Computed values

crystal	space group	case	method	remark	result
La6SiP2Te3	C2/m	-	r²SCAN+rVV10	-	interband contribution to ε_2 at 3 eV 7.6; interband contribution to ε_2 at 5 eV 8.4
In2SiS3	P-1	-	r²SCAN + SOC	The undoped crystal's own electrons and holes change the coefficient by 10 μV/K or more up to 10¹⁸ per cm³ at 900 K, and the second set's often at heavier doping and lower temperature too. Those values hang on the gap, and on giving electrons and holes the same relaxation time. r2SCAN usually makes a gap too narrow. HSE06 gives these bands a gap of 1.02 eV	thermopower S (undoped, best-conducting direction, 600 K) -258 μV/K; thermopower S (undoped, best-conducting direction, 900 K) -177 μV/K; intrinsic Seebeck coefficient along the second most conductive axis at 600 K 332 μV/K; intrinsic Seebeck coefficient along the second most conductive axis at 900 K 256 μV/K; thermopower S at 600 K (undoped, direction of third-highest electrical conductivity) 217 μV/K; thermopower S at 900 K (undoped, direction of third-highest electrical conductivity) 153 μV/K
Ru2WV3	P4/mmm	-	DFT (r2SCAN)	-	interband contribution to ε_2 at 0.5 eV 92; interband contribution to ε_2 at 0.75 eV 86; interband contribution to ε_2 at 1 eV 67; interband contribution to ε_2 at 1.25 eV 50; interband contribution to ε_2 at 1.5 eV 34; interband contribution to ε_2 at 2 eV 34
WSrBa2O6	C2/m	-	G0W0 from r²SCAN	-	theoretical QP gap at the G0W0 level 4.81 eV
AlTiSi	Cmcm	-	DFT (r2SCAN)	-	C44 79.3 GPa; C55 147 GPa; C66 119 GPa
FeSi3P5	P1	-	r²SCAN+rVV10	-	ρ 3.25 g cm⁻³; energy above the lowest-energy combination of other phases 94 meV per atom; cohesion energy 4.31 eV atom⁻¹
bulk 2H-WS2	-	As_i diffusion, q = -1	hybrid DFT (HSE06)	In r2SCAN a form with the displaced host atom further from the guest, or the host further rearranged, lies up to 0.3 eV below the lowest compact form	energy barrier for migration within the (0 0 1) plane 1.16 eV
MgCa2S3	Immm	-	optB88-vdW	-	V/N 21.1 Å³ per atom